DFT results

monoclinic yttrium chloride (C2/m), T = 300 K; r2SCAN+rVV10; cubic-to-harmonic force ratio in percent at classical thermal displacements: 22; percentage share of four-phonon interactions in the scattering of heat-conducting phonons: 30; wave-like tunneling share of κL in percent: 14
C15 LaRh2 (Fd-3m), La 3d core level, reference: fcc lanthanum, in space group 225; r2SCAN meta-GGA; core-level shift (CLS): 0.18 eV; initial-state core-level shift: -1.06 eV; screening contribution to ΔEB: 1.23 eV
monoclinic Pb1 Se4 Sn2 Zn1 (P2/m); vdW-DF2; DOS within ~0.4 eV of EF: 0.179 states/eV per atom
orthorhombic Cu2 Ni1 O6 Te1 (I212121); r2SCAN+U; E_hull: 21 meV atom⁻¹; ρ: 6.24 g/cm³; DFT+SOC formation energy: -1.041 eV per atom